We ran DFT-HSE06 on the Mg-Hf-Au compound MgHfAu₂ (space group Fm3̄m, no. 225) and found that its electronic density of states near the Fermi level (within about 0.2 eV) is 0.389 states/eV per atom and its average v_F is 8.302 10⁵ m/s. When Ca3Ni2Ga4 (space group C2/m) is calculated with DFT-HSE06, the electronic density of states near the Fermi level (within about 0.2 eV) is 0.410 states/eV per atom. When the Y-Ga compound YGa₂ (space group Cmcm, no. 63) (on the lattice of ScGa2) is calculated with BEEF-vdW, the electronic density of states near the Fermi level (within about 0.2 eV) is 0.512 states/eV per atom. We ran DFT-HSE06 on Ge₃PbC₄ (space group Pm, no. 6) and found that its electronic density of states near the Fermi level (within about 0.2 eV) is 0.195 states/eV per atom. We ran DFT-r2SCAN on ordered Mg₀.₅Zn₀.₅Ag (space group P4/mmm, no. 123) and found that its electronic density of states near the Fermi level (within about 0.2 eV) is 0.246 states/eV per atom. When the Pt-Rh-Al compound Pt₂RhAl (space group P4/mmm, no. 123) is calculated with DFT-HSE06, the electronic density of states near the Fermi level (within about 0.2 eV) is 0.432 states/eV per atom, the average v_F is 6.664 10⁵ m/s, the modulus of rigidity (Hill average) is 120.1 GPa, the VRH-averaged elastic modulus E is 310.6 GPa, the elastic constant C11 is 361.6 GPa and the elastic constant C12 is 212.6 GPa. We ran DFT-r2SCAN on the gadolinium manganese silicide GdMnSi (space group P4/nmm, no. 129) (+1% biaxial strain in the (100) plane) and found that its electronic density of states near the Fermi level (within about 0.2 eV) is 0.606 states/eV per atom, its spin polarisation near the Fermi level is -31.36 % and its maximum site-projected spin moment is 6.928 μ_B. When Hf₂TiS₄Se₂ (space group P3̄m1, no. 164) is calculated with rev-vdW-DF2, the electronic density of states near the Fermi level (within about 0.2 eV) is 0.130 states/eV per atom. We ran DFT-HSE06 on Cu₃AsS₄ (space group P4̄3m, no. 215) and found that its electronic density of states near the Fermi level (within about 0.2 eV) is 0.106 states/eV per atom. When TiMo5 (space group Cmmm) (on the lattice of VMo5) is calculated with DFT-PBEsol, the electronic density of states near the Fermi level (within about 0.2 eV) is 0.461 states/eV per atom. We ran SCAN on the V-Ru-Zn compound VRu₂Zn (space group P4/mmm, no. 123) (-1.5% uniaxial strain along [110]) and found that its electronic density of states near the Fermi level (within about 0.2 eV) is 0.623 states/eV per atom and its average v_F is 3.783 10⁵ m/s. When Hf2Ge (space group I4/mcm) (-3% biaxial strain in the (001) plane, other dimensions held) is calculated with MN15-L, the electronic density of states near the Fermi level (within about 0.2 eV) is 0.390 states/eV per atom. When In₃NPAs (space group P3m1, no. 156) (at 1 GPa) is calculated with rev-vdW-DF2, the electronic density of states near the Fermi level (within about 0.2 eV) is 0.118 states/eV per atom. When the yttrium indium bismuth oxide Y₆InBiO₂ (space group Fm3̄m, no. 225) is calculated with DFT (LDA), the electronic density of states near the Fermi level (within about 0.2 eV) is 0.854 states/eV per atom. We ran DFT-PBEsol on Pt2CuSi (space group P4/mmm) (on the lattice of Rh2CuSi) and found that its electronic density of states near the Fermi level (within about 0.2 eV) is 0.421 states/eV per atom, its average v_F is 5.899 10⁵ m/s, its ħω_p (directional average) is 6.469 eV, its free-carrier plasma energy in the ab plane is 6.136 eV, its intraband plasma frequency ω_p (E ∥ c) is 7.088 eV and its direction-averaged ρλ is 8.887 10⁻¹⁶ Ω m². When In3Sc2Os (space group P4/mmm) is calculated with WC, the electronic density of states near the Fermi level (within about 0.2 eV) is 0.517 states/eV per atom.